r2SCAN predicts that YTiB4 (space group P6/mmm) has a unit cell volume (12 atoms) of 122.0 Å³.

r2SCAN predicts that tetragonal HfMn2Ni9 (space group P4/mmm) has a unit cell volume of 140.3 Å³, a number of formula units Z of 1 and a volume per atom of 11.69 Å³.

PBEsol predicts that tetragonal La3Sc3Tl2C2 (space group P-4m2) has a unit cell volume of 226.8 Å³ and a number of formula units Z of 1.

r2SCAN predicts that Ba2ScAlSiO7 (space group P21/m) has a unit cell volume of 348.7 Å³ and a number of formula units Z of 2.